DFT results

Within DFT (r2SCAN), rhombohedral PbHg₂MgTe₄ [No. 160] is found to have a volume of 38 Å³/atom.

BaPd2Sb2 [I4/mmm] was studied in r²SCAN+rVV10, where its theoretical band gap with spin-orbit coupling equals 0.00 eV.